MgIn2SnN4 (No. 121) was studied in HSE06, where its calculated least direct gap equals 1.31 eV.
Within r²SCAN, molybdenum hemicarbide (No. 58) is found to have an absorption of a small sphere in water (400 to 700 nm) of 12 μm²/μm³ and an absorption of a small sphere in water (700 to 1350 nm) of 4.2 μm²/μm³.
Within r2SCAN+rVV10, C4H16CoN11O3 (No. 15) is found to have a nearest neighbours (N–H) of 1.02 Å, a nearest neighbours (C–H) of 1.09 Å, a nearest neighbours (N–N) of 1.16 Å, a nearest neighbours (O–N) of 1.24 Å and a nearest neighbours (Co–N) of 1.95 Å.
Within r2SCAN+rVV10, K2ZnGe2O6 (No. 20) is found to have a calculated least direct gap of 3.59 eV.
Within r²SCAN, Ca2NI (No. 194) (600 K) is found to have a median free path (heat carriers) of 7.8 nm, a median speed (heat carriers) of 2.6 km/s and a median lifetime (heat carriers) of 3.4 ps.
Within r2SCAN with HSE06 band edges, Zr on Y's site in YCuSe2 (C2/m) is found to have a zero phonon line (hole capture at charge 0) of 1.28 eV, a relaxation energy (hole capture at charge 0) of 0.16 eV, an emission peak if radiative (hole capture at charge 0) of 1.12 eV and an emission width at 300 K (hole capture at charge 0) of 0.21 eV.
Within r²SCAN, CuInAl4S8 (No. 160) is found to have a mean Bader basin volume (Cu) of 14.2 Å³, a mean Bader basin volume (In) of 14.0 Å³, a mean Bader basin volume (Al) of 5.0 Å³ and a mean Bader basin volume (S) of 26.3 Å³.
Ga4GeSb2Se (No. 121) was studied in r²SCAN, where its formation energy equals -0.27 eV per atom.
Within r2SCAN+rVV10, Sc4PtAu3Sn3Sb (No. 160) is found to have a magnetic moment of 0.00 μB per atom.
Within r2SCAN shifted to the HSE06 gap, KNa3RuO5 (No. 12) is found to have a refractive index at 589 nm (along b) of 1.96, a refractive index at 589 nm (perpendicular to the ab plane) of 1.96 and a refractive index at 589 nm (along a) of 2.35.
Within r2SCAN+rVV10, Cd2SnSiAs4 (I-4) is found to have a volume of 25.8 Å³ per atom.
Within r²SCAN, copper replacing aluminum in Pt3Al (No. 140) (1 in every 8 substituted) is found to have a lattice constant a of 5.467 Å, a lattice constant c of 7.877 Å, a mean distance from the doped site to its 12 nearest neighbours of 2.765 Å and a change in volume per atom of -0.258 %.
Within r²SCAN, Hf4TiZn3 (No. 123) is found to have a nearest neighbours (Hf–Zn) of 2.85 Å and a nearest neighbours (Hf–Ti) of 2.94 Å.
Within HSE06, the inner-shell 3d5/2 electrons of Nb atoms in NbVO5 (No. 62) is found to have a binding energy from the valence band top of 203.32 eV.
Cs4AuSe (I41/amd) was studied in r²SCAN, where its colour CIELAB (L*) equals 37, its colour CIELAB (a*) equals -4, its colour CIELAB (b*) equals -15 and its colour CIELAB (C*) equals 16.
Within r²SCAN, CsLi6IrO6 (No. 166) is found to have a formation energy of -1.72 eV per atom.